According to r2SCAN, Ba5LaPt4 (space group C2/m) has a rigidity modulus of 12.4 GPa, a Young modulus of 32.1 GPa, a Poisson's ratio of 0.29, a density of 7.03 g/cm^3, a K of 25.0 GPa and a universal elastic anisotropy index of 0.50.

At the r2SCAN level, Sc3IrIn3Ge2 (space group P-62m) shows a rigidity modulus of 56.6 GPa, a Young modulus of 143 GPa, a Poisson's ratio of 0.26, a density of 7.55 g/cm^3, a K of 98.8 GPa and a universal elastic anisotropy index of 0.09.

At the r2SCAN level, LaPd2GeSb (space group P4/nmm) shows a rigidity modulus of 36.5 GPa, a Young modulus of 98.5 GPa, a Poisson's ratio of 0.35, a density of 8.60 g/cm^3, a K of 110 GPa and a universal elastic anisotropy index of 0.10.

At the r2SCAN+rVV10 level, BaAgBiSe3 (space group P2_1/m) shows a rigidity modulus of 21.7 GPa, a Young modulus of 55.6 GPa, a Poisson's ratio of 0.28, a density of 6.69 g/cm^3, a K of 40.2 GPa and a universal elastic anisotropy index of 1.1.

According to r2SCAN+rVV10, CaBiSe2F (space group P4/nmm) has a rigidity modulus of 22.5 GPa, a Young modulus of 59.7 GPa, a Poisson's ratio of 0.33, a density of 6.03 g/cm^3, a K of 55.4 GPa and a universal elastic anisotropy index of 3.4.

At the r2SCAN level, Co3VSe2S2 (space group Cmm2) shows a rigidity modulus of 23.9 GPa, a Young modulus of 60.1 GPa, a Poisson's ratio of 0.26, a density of 4.77 g/cm^3, a K of 40.3 GPa and a universal elastic anisotropy index of 0.63.

According to r2SCAN+rVV10, Y3AsTe2 (space group P-3m1) has a rigidity modulus of 40.1 GPa, a Young modulus of 101 GPa, a Poisson's ratio of 0.26, a density of 6.03 g/cm^3, a K of 71.5 GPa and a universal elastic anisotropy index of 1.7.

According to r2SCAN, TlSbF4 (space group P21/c) has a rigidity modulus of 6.3 GPa, a Young modulus of 17.1 GPa, a Poisson's ratio of 0.35, a density of 6.26 g/cm^3, a K of 17.7 GPa and a universal elastic anisotropy index of 0.92.